Computed values

Formula  Symmetry  Theory  Result
rhombohedral ordered In0.75Ga0.25P0.25Sb0.75  #160  MACE-MPA-0 (machine-learned potential)  unit cell volume (hexagonal axes) 767.3 Å³; number of atoms in the cell 24; volume per atom 31.97 Å³
hexagonal ordered InSe0.5S0.5  #187  DFT-LDA  conventional cell volume 213.1 Å³; number of atoms in the cell 8; volume per atom 26.64 Å³
As4Te5  P21/m  rev-vdW-DF2  unit cell volume 575.9 Å³; number of atoms in the cell 18; volume per atom 32.00 Å³
orthorhombic WGe3O8  #71  GGA-PBEsol  unit cell volume 243.0 Å³; number of atoms in the cell 24
orthorhombic NiPd2Co  #65  PET-OMat-S (machine-learned potential)  unit cell volume 105.7 Å³; number of atoms in the cell 8; volume per atom 13.21 Å³
tetragonal VTi2Zr2N5  #107  GGA-PBEsol  volume of the unit cell 205.9 Å³; number of atoms in the cell 20; volume per atom 10.29 Å³
cubic Co2ZrSc  #225  HSE  unit cell volume 265.9 Å³; number of formula units Z 4; volume per atom 16.62 Å³
monoclinic SnAgBSe4  #7  r2SCAN+rVV10  unit cell volume (Z = 2) 339.5 Å³
tetragonal Ga6RhSr  #123  r²SCAN  volume of the unit cell 153.0 Å³; number of atoms in the cell 8; volume per atom 19.12 Å³
Ti2SiGe  Pmmm  GGA-PBEsol  unit cell volume 59.41 Å³; number of atoms in the cell 4
HfZr4C4As  I4/mmm  SevenNet-l3i5 (machine-learned potential)  volume of the conventional unit cell (Z = 2) 289.0 Å³; volume per atom 14.45 Å³
monoclinic Sc3TeS  #11  r²SCAN  unit cell volume 212.2 Å³; number of atoms in the cell 10